Computed values

We ran r²SCAN on Ag₃Al (space group No. 59) and found that its G-modulus is 23.8 GPa, its E is 66.7 GPa, its ν is 0.40, its crystal density is 8.75 g/cc, its bulk modulus (K) is 108 GPa and its universal anisotropy index A^U is 1.8. As measured, Ag3Al (Mn type (cP20), P4332) has a density of 8.7 g/cm³.
When Y₂ScAg (space group No. 99) is calculated with r²SCAN, the bulk resistivity at room temperature is 101.2 micro-ohm cm.